DFT results

DFT (r2SCAN) predicts that Pd4Pt3Cu2 in C2/m has a unit cell volume of 257.8 Å³ and a number of formula units Z of 2.
DFT-PBEsol predicts that ScZnAlO4 in Imma has a unit cell volume (28 atoms) of 296.6 Å³.